When Nb2V3N5 in P-6m2 is calculated with PBEsol+DMFT, the linear specific heat coefficient γ is 2.42 mJ/(mol K²).
When orthorhombic CoRhPt4 in Cmmm, no. 65 (periodic 1/1 multilayer) is calculated with PBEsol+DMFT, the linear specific heat coefficient γ is 74.46 mJ/(mol K²).
We ran PBEsol+DMFT on Ti3Co5Al4 in Pmm2 (+4.5% biaxial strain in the (010) plane) (remark: doubtful: differences from other cells or methods may come from unequal k-meshes, smearings or other settings) and found that its linear specific heat coefficient γ is 26.36 mJ/(mol K²).
We ran PBEsol+DMFT on PdNi2 in C2/m and found that its linear specific heat coefficient γ is 69.18 mJ/(mol K²).
When TiTa2NbC4 in P4/mmm is calculated with PBEsol+DMFT, the linear specific heat coefficient γ is 6.168 mJ/(mol K²).
When TaNbIn in I4mm is calculated with PBEsol+DMFT, the linear specific heat coefficient γ is 5.160 mJ/(mol K²).
When RhPtCuAl3 in Pmm2 is calculated with PBEsol+DMFT, the linear specific heat coefficient γ is 8.292 mJ/(mol K²).
When orthorhombic SrFeAl2 in Cmcm, no. 63 is calculated with PBEsol+DMFT (remark: not the ground state), the linear specific heat coefficient γ is 31.704 mJ/(mol K²).
We ran PBEsol+DMFT on tetragonal Co3Ni in I4/mmm, no. 139 and found that its linear specific heat coefficient γ is 58.64 mJ/(mol K²).
When tetragonal SrNiSiN in P4/nmm, no. 129 is calculated with PBEsol+DMFT, the linear specific heat coefficient γ is 3.124 mJ/(mol K²).
We ran PBEsol+DMFT on orthorhombic Ni8Al2P in Immm, no. 71 and found that its linear specific heat coefficient γ is 20.77 mJ/(mol K²).
When cubic MoCo4Pt in F-43m, no. 216 (under biaxial strain of +3% in the (001) plane) is calculated with PBEsol+DMFT, the linear specific heat coefficient γ is 54.960 mJ/(mol K²).
We ran PBEsol+DMFT on rhombohedral Sn3CuNi2 in R-3c, no. 167 and found that its linear specific heat coefficient γ is 6.786 mJ/(mol K²).
We ran PBEsol+DMFT on a slab cut parallel to the (010) plane of Sc2NiAs (with a thickness of about 9 Å, orientation given in the ordered crystal's own axes) and found that its linear specific heat coefficient γ is 12.384 mJ/(mol K²).
When orthorhombic TaNiAl in Imma, no. 74 is calculated with PBEsol+DMFT, the linear specific heat coefficient γ is 7.578 mJ/(mol K²).
When a monoclinic MnBSi(010) slab in P2_1/m, no. 11 (thickness t = 5.7 Å) is calculated with PBEsol+DMFT, the linear specific heat coefficient γ is 12.063 mJ/(mol K²).